First-principles data

r2SCAN+rVV10 run on Ba₂ZnAs₂ (space group Ibam) finished: magnetic moment = 0.00 μB per formula unit
DFT (r2SCAN) run on K₂SiOTe₂ (space group Cmc2₁) finished: magnetic moment = 0.00 μB per formula unit
DFT (r2SCAN) run on Sr₂CuPtO₆ (space group I4/m) finished: magnetic moment = 3.0 μB per formula unit
DFT (PBEsol) run on EuAl₄ (space group I4/mmm) finished: magnetic moment = 6.93 μB per formula unit
r2SCAN+rVV10 run on CaBi4O9 (space group P2/c) finished: magnetic moment = 0.00 μB per formula unit
DFT (r2SCAN) run on Cu₂TiGa (space group Fm3̄m) finished: magnetic moment = 0.00 μB per formula unit
vdW-DF3-opt2 run on PbAl₂O₄ (lead aluminate) (space group Ama2) finished: magnetic moment = 0.00 μB per formula unit
DFT (PBE) run on Zr₂CrAg₃ (space group Cm) finished: magnetic moment = 0.00 μB per formula unit
DFT (r2SCAN) run on Nb2Ru (space group P-3m1) finished: magnetic moment = 0.00 μB per formula unit
DFT (PBE) run on AuCu3-type PrSn₃ (remark: 4f moments left out) finished: magnetic moment = 0.00 μB per formula unit
PBE+U run on Na₂NiSi₂O₆ (space group Fdd2) (remark: another spin order may be lower) finished: magnetic moment = 2.00 μB per formula unit
r2SCAN+D3 run on Hg₃Te₂Br₂ (space group I2₁3) finished: magnetic moment = 0.00 μB per formula unit
r2SCANh run on LiBi₂SbO₆ (space group R3) finished: magnetic moment = 0.00 μB per formula unit
DFT (r2SCAN) run on LiMnCrF₆ (space group P4₂nm) finished: magnetic moment = 0.00 μB per formula unit
DFT (r2SCAN) run on Co₂PtAl₃ (space group P3̄m1) (remark: the magnetic order is undecided) finished: magnetic moment = 0.00 μB per formula unit
DFT (r2SCAN) run on CaB2C2 (space group I4/mcm) finished: magnetic moment = 0.00 μB per formula unit
DFT (r2SCAN) run on Co5Pd8S14 (space group C222) (remark: the magnetic order is undecided) finished: magnetic moment = 1.87 μB per formula unit
vdW-DF-cx run on InCo (space group Pm3̄m) finished: magnetic moment = 0.17 μB per formula unit
DFT (r2SCAN) run on Au₇Ga₂ (space group P6̄2m) finished: magnetic moment = 0.00 μB per formula unit
DFT (r2SCAN) run on Ca₁₆Pd₃SnO₂₄ (space group R3̄) finished: magnetic moment = 0.00 μB per formula unit
hybrid DFT (HSE06) run on Cu₈SiSe₆ (space group Pmn2₁) finished: magnetic moment = 0.00 μB per formula unit
r2SCAN+U run on Sr₄Mn₃O₈Cl₂ (space group I4/mmm) finished: magnetic moment = 0.00 μB per formula unit
DFT (r2SCAN) run on CoRu4Ir (space group Amm2) finished: magnetic moment = 0.00 μB per formula unit
r2SCAN+rVV10 run on La₄GdSe₅ (space group R3̄m) finished: magnetic moment = 0.00 μB per formula unit